r2SCAN run on Ta₃Ga₂C (tantalum gallium carbide) (space group #213) finished: shear elastic modulus = 119 GPa, Young's modulus E = 303 GPa, Poisson's ratio = 0.27, ρ_calc = 13.3 g/cc, bulk modulus −V(∂P/∂V) = 220 GPa, universal anisotropy factor AU = 0.06
r2SCAN run on ZnBe₅N₄ (zinc beryllium nitride) (space group #160) finished: shear elastic modulus = 134 GPa, Young's modulus E = 332 GPa
r2SCAN run on Sr10GaGe5 (space group I422) finished: shear elastic modulus = 18 GPa, Young's modulus E = 44 GPa
r2SCAN run on Zr₃Co₈Ir intermetallic (space group #160) finished: shear elastic modulus = 60.8 GPa, Young's modulus E = 164 GPa, Poisson's ratio = 0.35, ρ_calc = 9.63 g/cc, bulk modulus −V(∂P/∂V) = 182 GPa, universal anisotropy factor AU = 0.24
r2SCAN+rVV10 run on Ba4SnSbO (space group Cmcm) finished: shear elastic modulus = 16.4 GPa, Young's modulus E = 42.3 GPa, Poisson's ratio = 0.29, ρ_calc = 5.26 g/cc, bulk modulus −V(∂P/∂V) = 33.1 GPa, universal anisotropy factor AU = 0.46
r2SCAN run on Hf₃Co₄Zn intermetallic (space group #166) finished: shear elastic modulus = 79.2 GPa, Young's modulus E = 204 GPa, Poisson's ratio = 0.29, ρ_calc = 11.9 g/cc, bulk modulus −V(∂P/∂V) = 159 GPa, universal anisotropy factor AU = 0.05
r2SCAN run on W₄B₃ (tungsten boride) (space group #12) finished: shear elastic modulus = 159 GPa, Young's modulus E = 412 GPa
r2SCAN run on CoNi5Zn4 (space group P4/mmm) finished: shear elastic modulus = 74.4 GPa, Young's modulus E = 196 GPa, Poisson's ratio = 0.32, ρ_calc = 8.94 g/cc, bulk modulus −V(∂P/∂V) = 178 GPa, universal anisotropy factor AU = 2.0
r2SCAN+rVV10 run on La₂PdAgSb₄ (lanthanum palladium silver antimonide) (space group #115) finished: shear elastic modulus = 28.8 GPa, Young's modulus E = 76.1 GPa, Poisson's ratio = 0.32, ρ_calc = 7.87 g/cc, bulk modulus −V(∂P/∂V) = 71.1 GPa, universal anisotropy factor AU = 0.50
r2SCAN+U run on MnO(PO4) (space group C2/c) finished: shear elastic modulus = 55.7 GPa, Young's modulus E = 138 GPa, Poisson's ratio = 0.24, ρ_calc = 3.58 g/cc, bulk modulus −V(∂P/∂V) = 70.4 GPa, universal anisotropy factor AU = 3.3
r2SCAN run on Tb2SeS (space group R-3m) finished: shear elastic modulus = 42 GPa, Young's modulus E = 110 GPa
r2SCAN+rVV10 run on Y₃In₃HfTe₈ (yttrium indium hafnium telluride) (space group #166) finished: shear elastic modulus = 21.8 GPa, Young's modulus E = 51.9 GPa, Poisson's ratio = 0.19, ρ_calc = 5.89 g/cc, bulk modulus −V(∂P/∂V) = 27.6 GPa, universal anisotropy factor AU = 0.88
r2SCAN run on Sr₂RuH₆ (strontium ruthenium hydride) (space group #225) finished: shear elastic modulus = 34.7 GPa, Young's modulus E = 85.3 GPa, Poisson's ratio = 0.23, ρ_calc = 4.29 g/cc, bulk modulus −V(∂P/∂V) = 52.5 GPa, universal anisotropy factor AU = 0.14 [experiment: density = 4.25 g/cm³ (fluorite-type metal lattice)]
r2SCAN run on Re₃Tc₅OsGe (rhenium technetium osmium germanide) (space group #31) finished: shear elastic modulus = 127 GPa, Young's modulus E = 339 GPa
r2SCAN run on tau4-Al₃FeSi₂ (space group #60) finished: shear elastic modulus = 89 GPa, Young's modulus E = 215 GPa
r2SCAN+U run on MgO₆Si₂V (space group #15) finished: shear elastic modulus = 63.9 GPa, Young's modulus E = 164 GPa, Poisson's ratio = 0.28, ρ_calc = 3.41 g/cc, bulk modulus −V(∂P/∂V) = 122 GPa, universal anisotropy factor AU = 0.51
r2SCAN run on HfZr5N4 (space group R-3m) finished: shear elastic modulus = 112 GPa, Young's modulus E = 283 GPa
r2SCAN run on Sr₂PtRuO₆ (strontium platinum ruthenium oxide) (space group #12) finished: shear elastic modulus = 47.7 GPa, Young's modulus E = 128 GPa, Poisson's ratio = 0.34, ρ_calc = 6.96 g/cc, bulk modulus −V(∂P/∂V) = 124 GPa, universal anisotropy factor AU = 2.6
r2SCAN+U+rVV10 run on CsNiI₃ (cesium nickel iodide) (space group #194) finished: shear elastic modulus = 7.3 GPa, Young's modulus E = 19.2 GPa, Poisson's ratio = 0.31, ρ_calc = 5.14 g/cc, bulk modulus −V(∂P/∂V) = 16.9 GPa, universal anisotropy factor AU = 2.9
r2SCAN run on La₂Y₃Ru₂ intermetallic (space group #12) finished: shear elastic modulus = 23.4 GPa, Young's modulus E = 60.2 GPa, Poisson's ratio = 0.29, ρ_calc = 6.31 g/cc, bulk modulus −V(∂P/∂V) = 45.3 GPa, universal anisotropy factor AU = 0.23
r2SCAN run on HfVPt₆ intermetallic (space group #123) finished: shear elastic modulus = 110 GPa, Young's modulus E = 287 GPa, Poisson's ratio = 0.31, ρ_calc = 18.7 g/cc, bulk modulus −V(∂P/∂V) = 248 GPa, universal anisotropy factor AU = 0.39
r2SCAN run on Hf₃Ir₅B₂ (hafnium iridium boride) (space group #127) finished: shear elastic modulus = 140 GPa, Young's modulus E = 358 GPa, Poisson's ratio = 0.28, ρ_calc = 17.5 g/cc, bulk modulus −V(∂P/∂V) = 272 GPa, universal anisotropy factor AU = 0.05
r2SCAN run on ScInO₃ (scandium indium oxide) (space group #148) finished: shear elastic modulus = 77.4 GPa, Young's modulus E = 204 GPa, Poisson's ratio = 0.31, ρ_calc = 5.65 g/cc, bulk modulus −V(∂P/∂V) = 181 GPa, universal anisotropy factor AU = 0.12
r2SCAN run on SnMoO4 (space group P213) finished: shear elastic modulus = 17 GPa, Young's modulus E = 41 GPa
r2SCAN run on As₂Cu₂O₄Te₂Y (space group #12) finished: shear elastic modulus = 28.5 GPa, Young's modulus E = 71.0 GPa, Poisson's ratio = 0.24, ρ_calc = 5.77 g/cc, bulk modulus −V(∂P/∂V) = 41.5 GPa, universal anisotropy factor AU = 0.61
r2SCAN+rVV10 run on Sn3Te2Se (space group Immm) finished: shear elastic modulus = 31.1 GPa, Young's modulus E = 77.0 GPa, Poisson's ratio = 0.24, ρ_calc = 6.35 g/cc, bulk modulus −V(∂P/∂V) = 48.8 GPa, universal anisotropy factor AU = 2.4
r2SCAN+rVV10 run on CsTaS₃ (cesium tantalum sulfide) (space group #194) finished: shear elastic modulus = 14 GPa, Young's modulus E = 36 GPa
r2SCAN run on Ta3N5 (space group Cmcm) finished: shear elastic modulus = 109 GPa, Young's modulus E = 286 GPa, Poisson's ratio = 0.32, ρ_calc = 9.95 g/cc, bulk modulus −V(∂P/∂V) = 259 GPa, universal anisotropy factor AU = 0.48 [experiment: density = 9.85 g/cm³]
r2SCAN run on CaPdGa₂Si (calcium palladium gallium silicide) (space group #63) finished: shear elastic modulus = 35.0 GPa, Young's modulus E = 92.6 GPa, Poisson's ratio = 0.32, ρ_calc = 5.65 g/cc, bulk modulus −V(∂P/∂V) = 86.9 GPa, universal anisotropy factor AU = 0.98
r2SCAN+rVV10 run on Mg4Si2O7F2 (space group Imm2) finished: shear elastic modulus = 24.8 GPa, Young's modulus E = 65.2 GPa
r2SCAN run on O₅SiSr₃ (space group #130) finished: shear elastic modulus = 51.2 GPa, Young's modulus E = 121 GPa, Poisson's ratio = 0.18, ρ_calc = 4.72 g/cc, bulk modulus −V(∂P/∂V) = 58.9 GPa, universal anisotropy factor AU = 0.63
r2SCAN run on CuPdSnS₄ (copper palladium tin sulfide) (space group #74) finished: shear elastic modulus = 33.8 GPa, Young's modulus E = 90.0 GPa, Poisson's ratio = 0.33, ρ_calc = 5.17 g/cc, bulk modulus −V(∂P/∂V) = 89.3 GPa, universal anisotropy factor AU = 0.97